DFT results

Task: estimate the DFT-r2SCAN result for PdPt₃Ga₄ (R3, #146).
Answer: resistivity–mean free path product along the worst axis 27.7 ×10⁻¹⁶ Ω m²

Task: estimate the DFT-r2SCAN result for LaRh₂Sb (Pnma, #62).
Answer: resistivity–mean free path product along the worst axis 48.0 ×10⁻¹⁶ Ω m²

Q: What does DFT-r2SCAN give for Ag₂Au₂Ge (C2/m, #12)?
A: The resistivity–mean free path product along the worst axis is 17.4 ×10⁻¹⁶ Ω m².

Task: estimate the DFT-r2SCAN result for Y2Ir3Al9 (C2/c).
Answer: resistivity–mean free path product along the worst axis 43.6 ×10⁻¹⁶ Ω m²

Q: What does DFT-r2SCAN give for YIr₃Cu₂ (P6/mmm, #191)?
A: The resistivity–mean free path product along the worst axis is 19.3 ×10⁻¹⁶ Ω m².

Q: What does DFT-r2SCAN give for Ba₂Ni₄Ga₃Si (P4̄m2, #115)?
A: The resistivity–mean free path product along the worst axis is 36.7 ×10⁻¹⁶ Ω m².

Task: estimate the DFT-r2SCAN result for NiCu2Zn (P4/mmm).
Answer: resistivity–mean free path product along the worst axis 18.5 ×10⁻¹⁶ Ω m²

Task: estimate the DFT-r2SCAN result for Ti₂GeN (R3̄m, #166).
Answer: resistivity–mean free path product along the worst axis 16.1 ×10⁻¹⁶ Ω m²

Task: estimate the DFT-r2SCAN result for MnRh₆Ga (P4/mmm, #123).
Answer: resistivity–mean free path product along the worst axis 13.0 ×10⁻¹⁶ Ω m²

Task: estimate the DFT-r2SCAN result for NbAl (P4/mmm, #123).
Answer: resistivity–mean free path product along the worst axis 11.5 ×10⁻¹⁶ Ω m²

Q: What does DFT-r2SCAN give for LaPtCuGa₂ (P4/nmm, #129)?
A: The resistivity–mean free path product along the worst axis is 26.0 ×10⁻¹⁶ Ω m².

Q: What does r²SCAN+rVV10 give for HoZrSb (I4/mmm, #139)?
A: The resistivity–mean free path product along the worst axis is 24.6 ×10⁻¹⁶ Ω m² and the current spin polarization is 10 %.